Simulation summary

| Formula | Symmetry | System | Functional | Remark | Result |
|---|---|---|---|---|---|
| AmOCl | P4/nmm, No. 129 | - | DFT-PBEsol | doubtful | density of states N(E) averaged over approximately EF ± 0.4 eV 1.407 states/eV per atom; spin polarisation near the Fermi level 100 % |
| YCrO3 | Pnma | at 300 K | r²SCAN+U | - | cubic anharmonic force as a percentage of the harmonic force at classical thermal displacements 13; percentage contribution of four-phonon processes to the scattering of heat-carrying phonons 6; percent of lattice heat conduction due to interband phonon tunneling 4 |
| As2O3 | - | Ge(As) (site 2 of 2) in a sheet, 1 of 8 replaced | DFT (r2SCAN) | - | computed largest energy gap near the Fermi level 2.512 eV; computed HOMO-LUMO gap 1.475 eV |
| BaCuO6I | P312, No. 149 | - | PBEsol+DMFT | - | largest paramagnetic-state d-shell local moment at long times 1.626 Bohr magnetons; largest instantaneous d-shell magnetic moment 1.709 Bohr magnetons |
| Mg3HfPt4 | Pmma, No. 51 | - | DFT (r2SCAN) | - | Re(ε) at 633 nm -8.1; Im(ε) at 633 nm 20 |
| TiSn3O8 | Immm | V on Sn's site, site 2b at 0 0.5 0.5 | hybrid DFT (HSE06) | - | zero-phonon transition energy for hole capture by the q = -1 defect 2.36 eV; E_rel (h⁺ capture at q = -1) 0.94 eV; mean phonon energy ħω for hole capture at q = -1 80 meV; HR factor S, lower limit (h⁺ capture, charge state -1) 11.7; classical barrier for nonradiative hole capture in charge state -1 0.54 eV; emission peak energy for radiative hole capture in charge state -1 1.42 eV |
| LaCaAuAg | F-43m, No. 216 | - | DFT-PBEsol | without LO-TO splitting | highest optical phonon frequency at Γ 171 cm^-1 |
| Gd3WO6(BO3) | P63 | - | DFT (r2SCAN) | - | minimum B–O interatomic distance 1.37 Å; minimum W–O interatomic distance 1.87 Å; minimum Gd–O interatomic distance 2.28 Å |
| Sc6AsS4 | Cmcm, No. 63 | - | DFT (r2SCAN) | - | spectral extent of optical hyperbolicity 0.00 eV; mean ε2 over 800–2500 nm (interband only, no Drude term) 36 |
| Li2BaCd2Ge2 | R-3m, No. 166 | - | r²SCAN-L | - | density of states N(E) averaged over approximately EF ± 0.2 eV 0.233 states/eV per atom |
| YCoZn11 | C2/m, No. 12 | - | DFT (r2SCAN) | - | slope of ln(magnetic moment) vs. ln(volume) 1.81; K 97.2 GPa |
| CaMoO4 (101) surface | I4_1/amd, No. 141 | O termination above Mo, O and 2 O, from the bulk band edges | DFT (r2SCAN) | - | E_vac − E_CBM 5.38 eV |
| Si-Al-B-Ba-O glass (cation ratio Si:Al:B:Ba = 52:30:10:8) | - | - | r²SCAN+rVV10 | a learned potential made the glass | dens. 2.74 g/cm^3 |
| NbRh | P4/mmm, No. 123 | - | DFT (r2SCAN) | - | lowest zone-centre optic mode frequency (negative when imaginary) 154.1 cm^-1 |
| ScTi3Sb2 | I4mm | - | DFT (r2SCAN) | metallic, and in good metals electrons carry most of the heat | bulk-to-shear modulus ratio 1.90; longitudinal acoustic velocity 5.12 km s⁻¹; transverse speed of sound 2.85 km s⁻¹; Debye sound velocity vD 3.17 km s⁻¹; characteristic Debye temperature Θ 347 K; minimum lattice thermal conductivity κ_min 0.81 W/m-K |
| Mn3Sn | Fm-3m, No. 225 | - | DFT (r2SCAN) | not the ground state | mass per unit volume 7.204 g/cm^3; average nearest-neighbor distance 2.769 Å; a-axis length 6.394 Å; mean Sn-site bond distance (CN = 8) 2.769 Å |
| Sn15TaTe16 | R3m, No. 160 | - | r²SCAN+rVV10 | - | computed band-gap energy 0.00 eV |
| Ba5RhAu2 | Pbam | - | DFT (r2SCAN) | - | Bader volume averaged over Ba sites 33.1 Å^3; Bader volume averaged over Rh sites 40.9 Å^3; Bader volume averaged over Au sites 46.0 Å^3 |
| Na2CdSnSe2S2 | C2, No. 5 | - | r²SCAN+D3(BJ) | - | electron effective mass 0.29 m_e |
| Mg3TiZn8 | P3m1, No. 156 | Cd(Mg) (next to 4 Mg and 12 Zn), 1 of 9 replaced | hybrid DFT (HSE06) | - | density of states N(E) averaged over approximately EF ± 0.4 eV 0.344 states/eV per atom |
| BaSr2Pt9 | R-3m | - | DFT (r2SCAN) | - | magnitude of the Sr quadrupole coupling constant 6.66 MHz; highest-frequency Sr NQR line 1.11 MHz |
| Cd2GeP4 | Pnma, No. 62 | - | DFT (r2SCAN) | - | Bader volume averaged over Cd sites 20.7 Å^3; Bader volume averaged over Ge sites 16.7 Å^3; Bader volume averaged over P sites 23.8 Å^3 |
| V2Co2GaSb | I-42d | - | DFT (r2SCAN) | - | Sb-site Vzz 2.78 ×10²¹ V/m²; asymmetry parameter of the electric field gradient at Sb 0.00; magnitude of the Sb quadrupole coupling constant 36.5 MHz; highest-frequency Sb NQR line 11.0 MHz |
| Sc10FeRu | P-1, No. 2 | - | DFT (r2SCAN) | doubtful: it includes the strain energy of another functional's geometry | E_f -0.09 eV/atom |
| LiPb2PdO6 | P2_1/c, No. 14 | - | DFT (r2SCAN) | - | volume-normalized absorption cross section of a small nanosphere in water (400–700 nm) 8.3 μm²/μm³; volume-normalized absorption cross section of a small nanosphere in water (700–1350 nm) 6.3 μm²/μm³ |
| Be2SnSiAs4 | I-4, No. 82 | Be(Si) | r²SCAN with HSE06 band edges | further charges may be stable | no. of unpaired e⁻ (charge -1) 1; no. of unpaired e⁻ (charge -2) 0.00 |
| Cu7Ag (100) surface | P4/mmm, No. 123 | a half layer of Cu termination above Cu3Ag | DFT (r2SCAN) | - | mean in-plane tensile surface stress 1.4 N/m |
| Ba3YbTa2O9 | P-3m1 | - | DFT (r2SCAN) | - | computed band gap with SOC 0.00 eV |
| Ag2HgSnSe4 | Pmn21 | - | r²SCAN+rVV10 with HSE06 band edges | - | p-type doping limit above the VBM 0.17 eV; n-type doping limit below the CBM -0.22 eV |
| OsSe6 | P-3m1, No. 164 | - | r²SCAN+rVV10 | - | mass per unit volume 5.78 g/cm^3; energy relative to the most stable decomposition products 283 meV/atom; cohesive energy 3.38 eV/atom; total DOS at the Fermi energy 0.53 per eV per atom |
| MgHg2Zn3Te6 | P3m1, No. 156 | uniaxial [0001] strain of -2.4% | DFT-PBEsol | - | strain-induced change in total energy 3.824 meV/atom; uniaxial stress (+ tensile, − compressive) -1.631 GPa |
| Sn0.738S0.262O2 | P4_2/mnm, No. 136 | configurationally random alloy | hybrid DFT (HSE06) | The cell didn't keep the structure that is given, since its atoms lie 0.29 Å (rms) from their sites, so its values are those of a distorted form; Its mixing energy is beyond any such alloy's, so the calculation probably failed | computed band gap with SOC 2.27 eV |